With DFT-HSE06, we obtain for a Mg antisite on the Ge site (Mg_Ge) in MgGeTeO6 [P-31c, No. 163] a (-/2-) level relative to the valence band maximum of 1.84 eV and a (-/2-) level's depth below the conduction band minimum of 2.88 eV.
Calculations on IrAgF5 [C2/c, No. 15] with DFT-r2SCAN yield a dE_g/dP of -45.1 meV/GPa, a calculated ∂E_g/∂(ln V) of 1.15 eV, a calculated slope of the minimum direct gap vs. ln(V/V_0) of 1.02 eV, a volume scaling exponent of the magnetic moment of 0.45 and an inverse volume compressibility of 25.4 GPa.
Calculations on ordered Mg0.5Zn0.5O [P-6m2, No. 187] with PET-MAD-S 1.6 (machine-learned potential) yield an average volume per atom of 11.1 Å³ per atom.
With DFT-r2SCAN, we obtain for Ti3NiIr2In2Al [Amm2] a partial DOS of Ti 3d states at E_F per eV and Ti atom of 0.34, a partial DOS of Ni 3d states at E_F per eV and Ni atom of 0.20, a partial DOS of Ir 5d states at E_F per eV and Ir atom of 0.073, a partial DOS of In 5s states at E_F per eV and In atom of 0.006, a partial DOS of In 5p states at E_F per eV and In atom of 0.098 and a partial DOS of Al 3p states at E_F per eV and Al atom of 0.10.